* FePdCl5 [C2/c]: r2SCAN+U+rVV10 magnetic moment 0.00 μB per atom
* Cs₂NiO₂ [I4/mmm]: r2SCAN+U+rVV10 quadrupole coupling size (Ni) 0.976 MHz, highest NQR line (Ni) 0.488 MHz, field gradient Vzz (O) -0.32 ×10²¹ V/m², field gradient's asymmetry (O) 0.04, quadrupole coupling size (O) 0.200 MHz, highest NQR line (O) 0.060 MHz
* Ba2SrS3 [P-3m1]: DFT (LDA) electron effective mass 0.38 electron masses
* CaPdTeO₆ [P3̄1c], temperature: 600 K: DFT (r2SCAN) median free path (heat carriers) 19 nm, median speed (heat carriers) 2.9 km/s, median lifetime (heat carriers) 5.6 ps
* LiAg₃Cl₆ [Cmmm]: DFT (r2SCAN) mean Bader charge (Li) 0.94 e, mean Bader charge (Ag) 0.77 e, mean Bader charge (Cl) -0.54 e
* CdSe (101̄0) (P6₃mc)/AgInSe₂ (101) (I4̄2d) interface: r2SCAN+rVV10 work of separation 0.39 J/m², shortest distance across 2.61 Å, interface dipole -0.06 eV
* LiPdAu [P4̄m2], 2/2 superlattice: DFT (r2SCAN) formation energy -0.31 eV per atom
* Rh₂Zn₆Ga [C2/m]: DFT (r2SCAN) mean Bader charge (Rh) -0.70 e, mean Bader charge (Zn) 0.16 e, mean Bader charge (Ga) 0.43 e
* La2FeCo3 [Cmcm]: DFT (r2SCAN) electrons per atom (filled shells, Fe 3d) 6.6, band centre from the Fermi level (filled shells, Fe 3d) -2.76 eV
* AuSnTe [P2₁3], neutral Sn vacancy defect, Sn-rich chemical potentials: r2SCAN+rVV10 unrelaxed formation energy 1.71 eV
* Cu₁₃Al₂SnS₁₆ [I4̄2m]: DFT (r2SCAN) bulk modulus 87 GPa
* ZrTiSe₄ [P2/m], under uniaxial strain of -2% in the [010] direction: HSE06+D3(BJ) calculated band gap 0.00 eV
* HfZrIr₆ [P4/mmm], vanadium replacing Zr, 1 out of 4: hybrid DFT (HSE06) density of states within about 0.4 eV of the Fermi level 0.474 states/eV per atom
* weberite-type La₃NbO₇ [Pnma]: DFT (r2SCAN) density 6.20 g/cm³, energy above competing phases -36 meV/atom, cohesive energy 7.04 eV/atom
* melt-quenched amorphous Zr₅₁B₂₀Si₁₅P₁₄: DFT (r2SCAN) (remark: a learned potential made the glass; this method failed its lab check) total thermal conductivity (600 K) 7.11 W/(m K)
* C₂₂H₂₄O₁₆Sm₂ [P1̄]: r2SCAN+rVV10 (remark: 4f levels left out) calculated least direct gap slope with log volume -0.88 eV, hydrostatic bulk modulus 28.0 GPa
* Pt₂NiAgCo₈ [P2/m]: EAM (force field) (remark: without LO-TO splitting) highest zone-center phonon 286 cm⁻¹
* HgZnSe2 [I-42d]: r2SCAN+rVV10 (remark: without LO-TO splitting) highest zone-center phonon 222 cm⁻¹
* Ga₃AlP₄ [I4̄2m]: full matrix elements in PBEsol, on HSE06's bands electron mobility from full matrix elements 280 cm²/(V s)
* ZnTe (zinc telluride) [P6₄22], temperature: 300 K: r2SCAN+rVV10 cubic forces at classical thermal displacements percent of harmonic 22, four phonon percent of heat carrying phonons scattering 10, tunnelling percent of conductivity 3
* Fe₃N (triiron nitride) [C222₁]: DFT (r2SCAN) elastic constant (C11) 264 GPa, elastic constant (C12) 108 GPa, elastic constant (C13) 105 GPa, elastic constant (C22) 294 GPa, elastic constant (C23) 131 GPa, elastic constant (C33) 293 GPa
* ScRhGe [Pnma]: DFT (r2SCAN) calculated band gap 0.00 eV
* scheelite-type thorium orthogermanate: an optimally tuned hybrid (PBE-based, with a spin-orbit correction) calculated excess of the least direct gap over the band gap, by the optimally tuned hybrid 0.00 eV
* InOF (indium oxide fluoride) [P2₁/c]: DFT (PBEsol) lowest optical phonon at the zone centre (negative if imaginary) 73.15 cm⁻¹